First-principles data

triclinic CaY₃Ti₄O₁₂ (P1) by r2SCAN+U and HSE06 (remark: signs depend on the cell's orientation) -> e11 -0.17 C/m2, e12 -0.07 C/m2, e13 -0.22 C/m2, e14 0.00 C/m2, e15 0.01 C/m2, e16 0.06 C/m2
orthorhombic Mg₂ScSn₃ (010) surface (Cmmm), 21.4 Å thick film by DFT-LDA -> near-Fermi-level density of states (DOS, window half-width ≈ 0.2 eV) 0.464 states/eV per atom
SrFe2OS2 (Pmmn) by r2SCAN+rVV10 -> total magnetic moment per atom 0.00 μ_B/atom
hexagonal GaZr₄N₃ (P6₃/mmc) by r2SCAN meta-GGA -> total magnetic moment per atom 0.00 μ_B/atom
orthorhombic ordered Mg₀.₅Hg₀.₅O (Pmmn), cell parameters taken from MgCdO₂ by r2SCAN meta-GGA -> near-Fermi-level density of states (DOS, window half-width ≈ 0.2 eV) 0.053 states/eV per atom
Nb3Rh (Pm-3n) by fully quasi-harmonic phonons in HSE06 (with r2SCAN's k-mesh correction) -> HSE06 fully quasi-harmonic mean linear CTE at room temperature 5.5 ×10⁻⁶ K⁻¹
hexagonal Zn₄InGaO₇ (P6₃/mmc), n-type carriers by r2SCAN+SOC -> Seebeck coefficient S at T = 600 K and doping concentration 1e+18 cm⁻³ -381 μV K⁻¹, Seebeck coefficient S at T = 600 K and doping concentration 1e+19 cm⁻³ -183 μV K⁻¹
SrAg2GeSe2S2 (C2) by r2SCAN+SOC (remark: The undoped crystal's own electrons and holes change the coefficient by 10 μV/K or more up to 10¹⁸ per cm³ at 900 K, and the second set's often at heavier doping and lower temperature too. Those values hang on the gap, and on giving electrons and holes the same relaxation time. r2SCAN usually makes a gap too narrow. HSE06 gives these bands a gap of 1.09 eV) -> intrinsic carrier concentration at room temperature 5.2e+13 per cm³, intrinsic carrier concentration at 600 K 5.9e+16 per cm³, intrinsic carrier concentration at 900 K 8.8e+17 per cm³
triclinic Ga₂₇As₂₅N₂ (P1) by r2SCAN meta-GGA -> Bader partial charge averaged over Ga sites 0.82 e, Bader partial charge averaged over As sites -0.77 e, Bader partial charge averaged over N sites -1.50 e
monoclinic ZrO2 (P21/c), Ga on Zr's site next to Nb on Zr's site by HSE06 hybrid DFT (remark: the host may rearrange around Ga_Zr–Nb_Zr(+2); the host may rearrange around Ga_Zr(+1)) -> association energy (Ga_Zr⁺¹ + Nb_Zr⁺¹ -> (Ga_Zr–Nb_Zr)⁺², energy cost of separating the pair) 0.04 eV
rhombohedral Ga₄Al₃Sb₄As₃ (R3m) by DFT-LDA (remark: doubtful: it includes the strain energy of another functional's geometry) -> enthalpy of formation -0.21 eV atom⁻¹
tetragonal CoNi₅As (P4/mmm) by HSE06 hybrid DFT -> calculated E_g 0.00 eV